DFT results

Q: What does r²SCAN+U give for FeH₂P₂O₇ (C2/c) (evaluated at temperature T = 600 K)?
A: The κL at 100 nm grain size is 1.8 W m⁻¹ K⁻¹ and the ρc_v is 3.09 MJ/(m³ K).